Task: estimate the r²SCAN result for Ti<sub>2</sub>MnCu (Fm-3m, No. 225).
Answer: magnetic moment 0.00 μB per formula unit

Q: What does r²SCAN give for WRuCoNi (Pmmm, No. 47) (remark: other calculations of this phase find no net moment)?
A: The total magnetic moment is 1.11 μB/formula unit.

Task: estimate the r²SCAN result for Ho3Tm2S6 (C2/m) (remark: 4f moments left out).
Answer: magnetic moment per formula unit 0.00 μB

Q: What does vdW-DF3-opt2 give for TaNbS (P4/nmm, No. 129)?
A: The total magnetic moment is 0.00 μB per formula unit.

Task: estimate the GGA-PBEsol result for MgAgAs-type ErNiSb (remark: other calculations of this phase find no net moment).
Answer: magnetic moment 2.80 μB per formula unit

Q: What does r²SCAN give for ZnMo<sub>3</sub>S<sub>4</sub> (P1, No. 1)?
A: The magnetic moment is 0.00 μB per formula unit.

Task: estimate the r²SCAN result for KAg2VS4 (I-42m).
Answer: total magnetic moment per formula unit 0.00 Bohr magnetons

Q: What does GGA-PBE give for PrCuOSe (P4/nmm, No. 129) (remark: 4f moments left out)?
A: The net moment is 0.00 μB/formula unit.

Q: What does r²SCAN give for ScPtBi (F-43m, No. 216)?
A: The net moment per formula unit is 0.00 μB.

Q: What does r²SCAN give for trizirconium tetranitride (Zr<sub>3</sub>N<sub>4</sub>) (P6<sub>3</sub>/m, No. 176)?
A: The total spin moment per formula unit is 0.00 μB.

Task: estimate the r2SCAN+rVV10 result for MoTe7S4O27F (P1) (remark: the magnetic order is undecided).
Answer: total magnetic moment per formula unit 3.00 Bohr magnetons

Task: estimate the r2SCAN+rVV10 result for Tl<sub>2</sub>AuBr<sub>3</sub> (R-3, No. 148).
Answer: magnetic moment 0.00 μB per formula unit

Task: estimate the r2SCAN+D4 result for calcite-type ferric borate (remark: in its own antiferromagnetic order).
Answer: total spin moment 0.00 μB/formula unit

Task: estimate the r²SCAN result for CaBe(OH)<sub>4</sub> (Cc, No. 9).
Answer: total spin moment 0.00 μB/formula unit

Task: estimate the optB86b-vdW result for germanium(II) sulfide (GeS) (P-3c1, No. 165).
Answer: total magnetic moment per formula unit 0.00 μB

Task: estimate the HSE03 result for Pt<sub>3</sub>CoCu<sub>6</sub>Al<sub>2</sub> (Cm, No. 8) (remark: another spin order may be lower).
Answer: magnetic moment 2.00 μB/formula unit

Task: estimate the r²SCAN result for K<sub>2</sub>AgSbS<sub>3</sub> (P2<sub>1</sub>3, No. 198).
Answer: magnetic moment per formula unit 0.00 μB

Q: What does PW91 give for manganese(II) telluride (MnTe) (P6<sub>3</sub>/mmc, No. 194) (remark: not the ground state)?
A: The total magnetic moment is 3.77 μB/formula unit.

Task: estimate the r2SCAN+rVV10 result for SbTe3 (P1).
Answer: magnetic moment per formula unit 0.00 μB

Q: What does r²SCAN give for BaSrRuNbO<sub>6</sub> (F-43m, No. 216)?
A: The total magnetic moment per formula unit is 1.0 Bohr magnetons.

Q: What does r²SCAN give for Yb<sub>2</sub>CoH<sub>5</sub> (I4mm, No. 107)?
A: The net magnetic moment is 0.00 μB per formula unit.

Task: estimate the r²SCAN result for InAlAs<sub>2</sub> (R3m, No. 160).
Answer: total magnetic moment per formula unit 0.00 μB

Task: estimate the r²SCAN result for Re<sub>3</sub>Co (P6<sub>3</sub>/mmc, No. 194).
Answer: magnetic moment 0.67 μB/formula unit

Task: estimate the r²SCAN result for Fe4PdPt3 (I4/mmm) (remark: another spin order may be lower).
Answer: net magnetic moment 14.26 μB/formula unit